{"compound": "Mn2Ir6B", "space_group": "Fm-3m", "method": "r2SCAN", "distance to the convex hull [meV per atom]": 35, "atomization energy per atom [eV/atom]": 6.42, "density of states at the Fermi level [per eV per atom]": 0.68, "bare electronic specific heat coefficient γ [mJ/(mol K²)]": 14.49, "volumetric mass density [g/cm^3]": 17.26, "formation energy per atom including spin-orbit coupling [eV/atom]": -0.249}
{"compound": "TiZr4", "space_group": "R-3m", "method": "PBEsol+DMFT", "γ [mJ/(mol K²)]": 25.340}
{"compound": "YPd2In7", "space_group": "I4/mmm", "method": "r2SCAN", "distance to the convex hull [meV per atom]": 0.0, "atomization energy per atom [eV/atom]": 3.43, "density of states at the Fermi level [per eV per atom]": 0.30, "bare electronic specific heat coefficient γ [mJ/(mol K²)]": 7.0, "volumetric mass density [g/cm^3]": 8.04}
{"compound": "Cr₂RhIr₅", "space_group": "No. 38", "method": "r2SCAN", "distance to the convex hull [meV per atom]": 38, "atomization energy per atom [eV/atom]": 6.20, "density of states at the Fermi level [per eV per atom]": 0.76, "bare electronic specific heat coefficient γ [mJ/(mol K²)]": 14.32, "volumetric mass density [g/cm^3]": 17.78, "formation energy per atom including spin-orbit coupling [eV/atom]": -0.199}